Calculated properties

crystal  space group  theory  result
CoGaBrCl$_{4}$  #2  r2SCAN+U+rVV10  energy separation to the next valence band of the same spin 0.18 eV
Cs$_{2}$AgPuCl$_{6}$  #225  r2SCAN+rVV10  energy separation to the next valence band of the same spin 0.04 eV; energy separation between the spin-up and spin-down valence-band maxima 1.21 eV